Simulation summary

With DFT-PBEsol, we obtain for orthorhombic Fe4 V1 (Fmmm, no. 69) a volume of the conventional unit cell of 222.9 Å³ and a number of atoms in the cell of 20.